AgCuY2 [Amm2, No. 38] | r2SCAN meta-GGA | interband ε2 (3 eV): 5.7 | interband ε2 (5 eV): 3.5
SnV4GeN2 [P-6m2, No. 187] | r2SCAN meta-GGA | net spin moment (with spin-orbit coupling): 0.37 μB per formula unit